Simulation summary

r²SCAN+rVV10 predicts that La₂CuTe₄ (P2₁, No. 4) has a formation enthalpy of -1.4 eV atom⁻¹.
r²SCAN+rVV10 predicts that KHgSbSe3 (P21/m) has a formation enthalpy of -0.6 eV atom⁻¹.